Simulation summary

We ran HSE06 on NbVPt₁₄ (P1̄, #2) and found that its conventional cell volume is 240.8 Å³, its number of formula units Z is 1 and its volume per atom is 15.05 Å³.
We ran EAM (force field) on Ag₃Cu₃Al₂ (R3̄m, #166) and found that its volume of the conventional unit cell (hexagonal axes, 24 atoms) is 369.0 Å³ and its volume per atom is 15.37 Å³.
We ran PBE on Ti2TaNbN4 (P2/m) and found that its conventional cell volume (8 atoms) is 81.55 Å³ and its volume per atom is 10.19 Å³.
When BeSiB (F4̄3m, #216) is calculated with AM05, the cell volume V (12 atoms) is 116.1 Å³.
When SnPbO₂ (P4/nmm, #129) is calculated with rev-vdW-DF2, the unit-cell volume is 154.5 Å³, the number of atoms in the cell is 8 and the volume per atom is 19.31 Å³.
When Ag₂AlBTeSe₃ (P1, #1) is calculated with PBEsol, the cell volume V (Z = 1) is 178.6 Å³ and the volume per atom is 22.32 Å³.
We ran WC on LiFe₂Si (Fm3̄m, #225) and found that its volume of the conventional unit cell (Z = 4) is 165.4 Å³.
When wurtzite CdS (P6₃mc, #186) is calculated with vdW-DF2, the cell volume (4 atoms) is 111.8 Å³ and the volume per atom is 27.95 Å³.
When Sr4As2ClBr (Imma) is calculated with HSE06, the cell volume V is 1021 Å³ and the number of formula units Z is 4.
We ran r²SCAN+rVV10 on AgNbSe₂ (P6̄m2, #187) and found that its cell volume (Z = 1) is 85.84 Å³.
We ran r²SCAN+rVV10 on SnIr2Te6 (C2/m) and found that its unit cell volume is 490.7 Å³ and its number of formula units Z is 2.
When ZrSn2GeO8 (I-4) is calculated with PBE, the volume of the conventional unit cell (Z = 2) is 271.1 Å³ and the volume per atom is 11.30 Å³.
We ran r²SCAN on LuSi (Cmcm, #63) and found that its cell volume V (Z = 4) is 158.6 Å³.
When CaCuCl4 (I4/mcm) is calculated with PBEsol, the cell volume V is 529.0 Å³ and the number of formula units Z is 4.
When Cu₈AgPd₅In₆Sn₄ (Pm, #6) is calculated with PET-OMAD-S (machine-learned potential), the cell volume V (Z = 1) is 444.7 Å³ and the volume per atom is 18.53 Å³.
When InAl₅P₃Sb₃ (P3m1, #156) is calculated with HSE06, the volume of the conventional unit cell (12 atoms) is 305.8 Å³.
We ran rev-vdW-DF2 on ZrBr₂ (P6₃/mmc, #194) and found that its unit cell volume (6 atoms) is 148.6 Å³.
When ordered Hf₀.₅Zr₀.₅S₂ (P2/m, #10) is calculated with PBE+D3(BJ), the unit cell volume (6 atoms) is 129.9 Å³.
We ran HSE06 on BaRhAu₂ (R3̄m, #166) and found that its cell volume (hexagonal axes, 12 atoms) is 303.2 Å³.
We ran HSE06+D3 on ZnGa₄Se₅ (P3̄m1, #164) and found that its cell volume V is 469.4 Å³, its number of formula units Z is 2 and its volume per atom is 23.47 Å³.
We ran r²SCAN+rVV10 on MgBi₂O₄ (C2/m, #12) and found that its unit-cell volume (14 atoms) is 196.9 Å³.
We ran PBEsol on TlNaBi₂Ti₄O₁₂ (Amm2, #38) and found that its volume of the unit cell is 521.4 Å³ and its number of formula units Z is 2.
When WSiC₂ (P3m1, #156) is calculated with MACE-MPA-0 (machine-learned potential), the conventional cell volume (Z = 4) is 183.0 Å³ and the volume per atom is 11.44 Å³.
When Tl₃ClBr₂ (P3̄m1, #164) is calculated with HSE06, the unit-cell volume (6 atoms) is 223.2 Å³ and the volume per atom is 37.20 Å³.